DFT (r2SCAN) gives CaPd6As4 in P-6m2, hexagonal (remark: metallic, and in good metals electrons carry most of the heat) a bulk over shear modulus of 4.52, a longitudinal sound speed of 4.42 km/s, a transverse sound speed of 1.83 km/s, a mean sound speed of 2.07 km/s, a Debye temperature of 240 K and a minimum lattice thermal conductivity of 0.68 W/(m K).

r²SCAN + spin-orbit coupling predicts that Ba3SrBi2O9 in P-3m1, trigonal (remark: The undoped crystal's own electrons and holes change the coefficient by 10 μV/K or more up to 10¹⁸ per cm³ at 600 K and up to 10²⁰ at 900 K, and the second set's often at heavier doping and lower temperature too. Those values, of which some even have their sign reversed, hang on the gap, and on giving electrons and holes the same relaxation time. r2SCAN usually makes a gap too narrow) has a undoped Seebeck coefficient with scattering by density of states (600 K) of -500 μV/K and a undoped Seebeck coefficient with scattering by density of states (900 K) of -316 μV/K.

DFT (r2SCAN) gives Ni9GeAs2 in P4/mmm, tetragonal a volume of 11.1 Å³/atom.

DFT (r2SCAN) predicts that Ba2Zr7O16 in R-3, rhombohedral (calculated at 600 K) has a lattice thermal conductivity within one 100 nm grain (a) of 2.4 W/(m K), a lattice thermal conductivity within one 100 nm grain (b) of 2.4 W/(m K) and a lattice thermal conductivity within one 100 nm grain (c) of 2.5 W/(m K).